Q: What does r2SCAN+rVV10 give for Fd-3m Si(110) on F-43m AlP(110)?
A: The valence offset (film less substrate) is 1.08 eV.
As measured, the interface of AlP with Si has a valence band offset of 1.35 eV (Si's edge is the higher).

Task: estimate the LDA result for InAl4P3As2 (space group R3m).
Answer: volume 21.9 Å³/atom

Task: estimate the HSE06 result for Sc2ZnSi2 (space group C2/m).
Answer: computed band gap 0.00 eV

Q: What does PBEsol give for Rb3KNa4S4 (space group I4mm)?
A: The volume is 26.8 Å³/atom.

Q: What does r2SCAN give for SrZn2F6 (space group C2/m) (+1.2% biaxial strain parallel to (001)) (remark: without LO-TO splitting)?
A: The highest zone-center phonon is 468 cm-1.

Task: estimate the PBEsol result for Sc2Rh4ZnAl (space group R-3m) (on the lattice of Sc2Rh4ZnSn).
Answer: bulk modulus 140 GPa

Task: estimate the r2SCAN+U result for Li4AgCrCl8 (space group Cmmm).
Answer: magnetisation 0.13 T

Task: estimate the GW (G0W0 from r2SCAN) result for Lu3AlO6 (space group R-3).
Answer: quasiparticle weight at valence top 0.79 and quasiparticle weight at conduction bottom 0.85

Q: What does r2SCAN give for Sr2Pt2Al (space group C2/c)?
A: The reflectance (450 nm) is 50 %, the reflectance (550 nm) is 58 %, the reflectance (633 nm) is 58 % and the reflectance (650 nm) is 58 %.

Q: What does r2SCAN+rVV10 give for I4/mcm Mo2B(001) on Fm-3m Cu(100), fit 3?
A: The work of separation is 3.92 J/m², the shortest distance across is 2.00 Å and the contact potential is 0.547 eV.

Q: What does r2SCAN give for NaMg6AlGe3O13(OH)F (space group P-1)?
A: The volume is 11.0 Å³/atom.

Q: What does r2SCAN+rVV10 give for C4H6EuN3O7 (space group P3221)?
A: The magnetisation is 0.11 T.

Q: What does r2SCAN+rVV10 give for Cs2PdI2Cl4 (space group I4/mmm)?
A: The mean phonon frequency (Cs) is 50 cm-1, the mean phonon frequency (Pd) is 160 cm-1, the mean phonon frequency (I) is 72 cm-1 and the mean phonon frequency (Cl) is 169 cm-1.

Q: What does r2SCAN+rVV10 with HSE06 band edges give for BaSiN2(010) on a CeO2(110) substrate?
A: The valence offset (film less substrate) is 2.15 eV and the conduction offset (film less substrate) is 2.81 eV.

Q: What does r2SCAN give for Sc8Al2Sn (space group C2/m)?
A: The states at the Fermi level per eV per atom of its element (Sc 3d) is 0.68, the states at the Fermi level per eV per atom of its element (Al 3p) is 0.19, the states at the Fermi level per eV per atom of its element (Sn 5s) is 0.011 and the states at the Fermi level per eV per atom of its element (Sn 5p) is 0.11.

Q: What does r2SCAN give for the (0 0 1) facet of YCr2SiC (space group Cmcm) (YSi termination above Cr)?
A: The work function is 3.57 eV.

Q: What does r2SCAN give for the (011) surface of TiTa4W3 (space group Pmmm) (ending in TaW over TaW and TaW and, on the other side, ending in TiTa over TaW)?
A: The mean surface energy is 3.06 J/m² and the mean tensile surface stress averaged over directions is 2.5 N/m.

Q: What does r2SCAN give for Y4RuGa12 (space group Im-3m)?
A: The absorption of a small sphere in water (400 to 700 nm) is 14 μm²/μm³ and the absorption of a small sphere in water (700 to 1350 nm) is 4.3 μm²/μm³.

Task: estimate the r2SCAN result for Tb5Pd2In4 (space group Pbam).
Answer: states at the Fermi level 0.57 per eV per atom

Q: What does PBEsol+DMFT give for PtNiSi4 (space group R-3m)?
A: The largest lasting moment of a d shell in the paramagnet is 0.036 μB, the largest instantaneous moment of a d shell is 0.988 μB and the mass enhancement of the quasiparticles is 1.046.

Q: What does r2SCAN give for CaCuSeF (space group P4/nmm) (remark: without LO-TO splitting)?
A: The highest zone-center phonon is 334 cm-1.

Q: What does r2SCAN+rVV10 give for Ba4AlSb4 (space group P42/nmc)?
A: The nearest neighbours (Al–Sb) is 2.71 Å and the nearest neighbours (Ba–Al) is 3.44 Å.

Task: estimate the DD-RSH-CAM result for a Li substitutional on Ca in Ca3BN3 (space group P4/mmm) (2h position, fractional coordinates 0.5, 0.5, 0.28) (remark: further charges may be stable).
Answer: transition level above valence band (0/-1) 0.50 eV and transition level below conduction band (0/-1) 1.26 eV

Q: What does r2SCAN+rVV10 give for V2Te3 (space group C2/m)?
A: The electron mass (along b) is 2.0 m_e, the electron mass (at 5° from the normal to the ab plane) is 5.8 m_e and the electron mass (at 5° from a) is 17 m_e.

Q: What does r2SCAN+U give for the (0 1 1) facet of CrVO4-type FeVO4?
A: The surface energy is 0.58 J/m2.

Q: What does r2SCAN give for Zr2Mo (space group C2/m)?
A: The colour CIELAB (L*) is 78, the colour CIELAB (a*) is -1, the colour CIELAB (b*) is 0.00 and the colour CIELAB (C*) is 1.

Q: What does r2SCAN+rVV10 give for amorphous 55.4TiO2–31.6HfO2–13Ta2O5 (mol%) (remark: a learned potential made the glass)?
A: The density is 6.50 g/cm³.

Q: What does PET-OMAD-S (machine-learned potential) give for Au4SnPbSb4 (space group C2/m)?
A: The shear modulus (Hill average) is 15.41 GPa, the Young's modulus (Hill average) is 43.26 GPa, the highest zone-centre vibration of the computed cell is 132.4 cm⁻¹, the energy of mixing from Au2SnSb2 and Au2PbSb2 in the R-3m structure is 0.001 meV/atom, the Poisson's ratio (Hill average) is 0.404 and the longitudinal speed of sound in a polycrystal is 2.933 km/s.

Task: estimate the r2SCAN with HSE06 band edges result for a Mg monovacancy in antifluorite Mg2Ge (space group Fm-3m) (in the growth regime where the defect forms most readily).
Answer: formation energy with Fermi level in mid gap 1.29 eV

Q: What does HSE06 give for a Li substitutional on Hg in HgCd2Se2S (space group Cmc21)?
A: The transition level above valence band (0/-1) is 0.04 eV and the transition level below conduction band (0/-1) is 1.16 eV.

Task: estimate the r2SCAN result for ScCo2P2 (space group P4/nmm).
Answer: mean Bader charge (Sc) 1.64 e, mean Bader charge (Co) -0.16 e and mean Bader charge (P) -0.66 e

Task: estimate the r2SCAN+rVV10 result for SiS (space group Cmc21).
Answer: volume 22.1 Å³/atom